{"formula": "Sr₂GaAsO₆", "sg": "Fm3̄m", "xc": "r2SCAN meta-GGA", "magnetic moment per atom [μ_B/atom]": 0.00}
{"formula": "beta-Ni3Sb", "sg": "Fm-3m", "xc": "r²SCAN+rVV10", "magnetic moment per atom [μ_B/atom]": 0.00}
{"formula": "Pb₂AlSbO₆", "sg": "R3", "xc": "r²SCAN+rVV10", "magnetic moment per atom [μ_B/atom]": 0.00}
{"formula": "SbS₃F₅", "sg": "P1", "xc": "r²SCAN+D4", "magnetic moment per atom [μ_B/atom]": 0.00}
{"formula": "BaPb(BO₃)₂", "sg": "R3̄", "xc": "r2SCAN meta-GGA", "magnetic moment per atom [μ_B/atom]": 0.00}
{"formula": "BaMgPtSi₂", "sg": "P4/nmm", "xc": "r2SCAN meta-GGA", "magnetic moment per atom [μ_B/atom]": 0.00}
{"formula": "CrNiRh", "sg": "C2/c", "xc": "r2SCAN meta-GGA", "magnetic moment per atom [μ_B/atom]": 0.00}
{"formula": "WMnCo₆", "sg": "P6̄m2", "xc": "r2SCAN meta-GGA", "magnetic moment per atom [μ_B/atom]": 0.00}
{"formula": "Cu₂MgSnS₄", "sg": "Pmn2₁", "xc": "r2SCAN meta-GGA", "magnetic moment per atom [μ_B/atom]": 0.00}
{"formula": "MgVO(PO₄)", "sg": "C2/c", "xc": "r2SCAN meta-GGA", "magnetic moment per atom [μ_B/atom]": 0.00}
{"formula": "BaGa₂SiSe₆", "sg": "P1", "xc": "DFT (PBE)", "magnetic moment per atom [μ_B/atom]": 0.00}
{"formula": "Li₃Ga₄", "sg": "R3m", "xc": "r2SCAN meta-GGA", "magnetic moment per atom [μ_B/atom]": 0.00}